Simulation summary

According to r²SCAN+rVV10, CsInI2 (R-3m) has a conventional cell volume (hexagonal axes, Z = 3) of 581.0 Å³ and a volume per atom of 48.42 Å³.

At the AM05 level, B19 MoPt shows a conventional cell volume of 59.12 Å³ and a number of atoms in the cell of 4.

At the rev-vdW-DF2 level, BaGe2 (P6/mmm) shows a unit cell volume of 87.05 Å³ and a number of atoms in the cell of 3.

At the EAM (force field) level, Ni2AgCu3 (Pm) shows a cell volume of 76.43 Å³ and a number of atoms in the cell of 6.

At the PBEsol level, brannerite-type ZnV2O6 shows a unit cell volume of 195.3 Å³ and a number of formula units Z of 2.

According to LDA, Zn3Al3Sb2AsSe3 (Cm) has a volume of the conventional unit cell (24 atoms) of 577.3 Å³ and a volume per atom of 24.06 Å³.

At the PBEsol level, TiCo3 (R-3m) shows a cell volume (hexagonal axes, 36 atoms) of 404.2 Å³.

At the PBEsol level, RbNaTeCl6 (P312) shows a unit cell volume (Z = 1) of 296.5 Å³.

According to PBE, Cr3In2 (R-3m) has a conventional cell volume (hexagonal axes, 30 atoms) of 492.3 Å³.

According to r²SCAN+rVV10, ZrWMo (I4mm) has a unit cell volume (6 atoms) of 105.0 Å³ and a volume per atom of 17.51 Å³.

At the r2SCAN level, alpha-MnAs shows a conventional cell volume (4 atoms) of 69.60 Å³ and a volume per atom of 17.40 Å³.

At the PBEsol level, LaIrRhAs2 (P4/nmm) shows a volume of the conventional unit cell (Z = 2) of 182.9 Å³.

According to HSE06, V6WSi (Pm-3) has a unit cell volume of 106.5 Å³ and a number of formula units Z of 1.

According to r²SCAN+rVV10, Tl2MgSnSe4 (I-42m) has a cell volume (Z = 2) of 440.3 Å³ and a volume per atom of 27.52 Å³.

According to r²SCAN+rVV10, BiSi2Se6 (P63/mcm) has a cell volume of 475.7 Å³ and a number of formula units Z of 2.

According to PET-MAD-S 1.6 (machine-learned potential), Al (Fm-3m) has a volume of the conventional unit cell (4 atoms) of 63.72 Å³.

At the PBEsol level, BaCu2O2 (I41/amd) shows a unit cell volume (Z = 4) of 326.0 Å³.

At the PBEsol level, In6GaTe6Se (R3m) shows a volume of the unit cell (hexagonal axes, 42 atoms) of 1173 Å³ and a volume per atom of 27.93 Å³.

According to PBEsol, Ti4Ru3 (R-3) has a cell volume (hexagonal axes) of 603.0 Å³, a number of atoms in the cell of 42 and a volume per atom of 14.36 Å³.

According to PET-MAD-S 1.6 (machine-learned potential), Rb2Ag2CdHgSe4 (C222) has a volume of the unit cell of 554.5 Å³, a number of formula units Z of 2 and a volume per atom of 27.72 Å³.

According to rev-vdW-DF2, α-MoTe2 has a cell volume (6 atoms) of 153.8 Å³.

According to rev-vdW-DF2, HfTe3 (P21/m) has a unit-cell volume (Z = 2) of 230.2 Å³.

At the PBEsol level, ZrCo5 (P6/mmm) shows a unit-cell volume of 74.42 Å³ and a number of formula units Z of 1.

According to PBEsol, LaAgGe2Al (I-4m2) has a unit-cell volume (Z = 2) of 201.9 Å³.

According to BEEF-vdW, Mo12NiPtGa2 (Fm-3) has a cell volume V (Z = 4) of 980.8 Å³ and a volume per atom of 15.33 Å³.

According to PBE, L10 NiPt (P4/mmm) has a volume of the unit cell of 26.78 Å³ and a number of atoms in the cell of 2.

According to PET-OMat-S (machine-learned potential), FeNiP (Pm) has a unit-cell volume (9 atoms) of 99.29 Å³ and a volume per atom of 11.03 Å³.

According to SevenNet-0 (machine-learned potential), YFe2GeP (I4mm) has a unit-cell volume of 150.9 Å³ and a number of atoms in the cell of 10.

According to SevenNet-l3i5 (machine-learned potential), Ag2AuIn4 (C2/m) (remark: doubtful: it relaxed to a cell whose proportions differ from the given one's by over 8%) has a unit cell volume of 340.6 Å³ and a number of formula units Z of 2.

According to MACE-MPA-0 (machine-learned potential), Tl2ClI (P4/mmm) has a cell volume V of 164.3 Å³ and a number of formula units Z of 1.

According to r2SCAN, Ta2ReCo (Fm-3m) has a volume of the conventional unit cell of 248.2 Å³ and a number of formula units Z of 4.

According to r2SCAN, Sc5Pd3 (P4/mmm) has a cell volume V of 156.2 Å³, a number of atoms in the cell of 8 and a volume per atom of 19.53 Å³.